{"compound": "rhombohedral Mn₂ZnTeO₆", "space_group": "R3, rhombohedral", "method": "r2SCAN+U+rVV10", "volume of the unit cell (hexagonal axes, 30 atoms) [Å³]": 336.0}
{"compound": "hexagonal RbGeBi", "space_group": "P6₃mc, hexagonal", "method": "PET-OMAD-S (machine-learned potential)", "conventional cell volume (Z = 2) [Å³]": 213.9}
{"compound": "monoclinic RuCrCuO₆", "space_group": "Cc, monoclinic", "method": "r2SCAN+U", "unit cell volume (Z = 4) [Å³]": 371.5, "volume per atom [Å³]": 10.32}
{"compound": "orthorhombic Ga₃In₃AsSb₅", "space_group": "Pmm2, orthorhombic", "method": "PBEsol", "unit cell volume (12 atoms) [Å³]": 290.2}
{"compound": "orthorhombic Dy₂Se₃O₁₂", "space_group": "Pbcn, orthorhombic", "method": "HSE06", "unit-cell volume (68 atoms) [Å³]": 1250}
{"compound": "Y6SbTe3S2", "space_group": "C2/m", "method": "PET-MAD-S 1.6 (machine-learned potential)", "unit cell volume [Å³]": 637.7, "number of formula units Z": 2}
{"compound": "La8Al2Sb2SeS3", "space_group": "C2/m", "method": "HSE06", "volume of the unit cell [Å³]": 955.2, "number of formula units Z": 2, "volume per atom [Å³]": 29.85}
{"compound": "cubic InAg₇", "space_group": "Fm3̄m, cubic", "method": "r2SCAN", "unit-cell volume (Z = 4) [Å³]": 569.5}
{"compound": "tetragonal Ru₂NaKO₆", "space_group": "P4/mmm, tetragonal", "method": "r2SCAN", "unit-cell volume [Å³]": 114.2, "number of formula units Z": 1, "volume per atom [Å³]": 11.42}
{"compound": "Mn2AsTe", "space_group": "I-42d", "method": "r2SCAN", "conventional cell volume (Z = 4) [Å³]": 439.4}
{"compound": "cubic FeTe", "space_group": "Fm3̄m, cubic", "method": "r2SCAN", "remark": "not the ground state", "volume of the conventional unit cell (Z = 4) [Å³]": 175.7}
{"compound": "CoPt2Zn", "space_group": "Cmmm", "method": "r2SCAN", "unit cell volume [Å³]": 110.5, "number of atoms in the cell": 8}
{"compound": "tetragonal NbHfSr₂O₆", "space_group": "P4/mmm, tetragonal", "method": "r2SCAN", "unit cell volume [Å³]": 135.9, "number of formula units Z": 1}
{"compound": "ZnGaAlSe4", "space_group": "I-4", "method": "LDA", "cell volume [Å³]": 320.9, "number of formula units Z": 2, "volume per atom [Å³]": 22.92}
{"compound": "orthorhombic Al₂CO", "space_group": "Pna2₁, orthorhombic", "method": "r2SCAN", "conventional cell volume [Å³]": 177.9, "number of formula units Z": 4}
{"compound": "hexagonal Zn₃CuPd₂Zr₃", "space_group": "P6̄2m, hexagonal", "method": "r2SCAN", "cell volume (Z = 1) [Å³]": 151.8}
{"compound": "orthorhombic TaTiSi₄", "space_group": "F222, orthorhombic", "method": "PBEsol", "unit cell volume [Å³]": 337.5, "number of formula units Z": 4, "volume per atom [Å³]": 14.06}
{"compound": "Li3PuSe3", "space_group": "R-3", "method": "r2SCAN", "volume of the conventional unit cell (hexagonal axes) [Å³]": 968.9, "number of formula units Z": 6}
{"compound": "Si", "space_group": "Ia-3", "method": "r2SCAN", "unit cell volume [Å³]": 293.8, "number of atoms in the cell": 16}
{"compound": "tetragonal V₂TaZrGe₂", "space_group": "P4mm, tetragonal", "method": "MACE-MPA-0 (machine-learned potential)", "conventional cell volume [Å³]": 96.56, "number of atoms in the cell": 6, "volume per atom [Å³]": 16.09}
{"compound": "triclinic WCu₂O₄", "space_group": "P1̄, triclinic", "method": "HSE06", "cell volume (Z = 4) [Å³]": 382.2}
{"compound": "BaSrCrSnO6", "space_group": "F-43m", "method": "GAM", "volume of the unit cell (Z = 4) [Å³]": 534.6, "volume per atom [Å³]": 13.36}
{"compound": "tetragonal Mo₃W₅", "space_group": "P4/mmm, tetragonal", "method": "r2SCAN", "unit cell volume (8 atoms) [Å³]": 126.3}
{"compound": "cubic Re", "space_group": "Fm3̄m, cubic", "method": "rSCAN", "cell volume [Å³]": 58.95, "number of atoms in the cell": 4, "volume per atom [Å³]": 14.74}